Simulation summary

Compound & Space group & Case & Functional & Result \\
\hline
francium yttrium zinc telluride (FrYZnTe₃) & Cmcm & - & r2SCAN+rVV10 & EFG tensor eigenvalue V_zz for Fr 10.8 ×10²¹ V/m²; η of the EFG at Fr 0.44; EFG tensor eigenvalue V_zz for Y 2.84 ×10²¹ V/m²; η of the EFG at Y 0.26; EFG tensor eigenvalue V_zz for Zn -2.70 ×10²¹ V/m²; η of the EFG at Zn 0.51 \\
Tb-Ga compound TbGa₂ & P6/mmm & (112̄0) facet, 8.4 Å thick film & PBEsol & work function 4.25 eV \\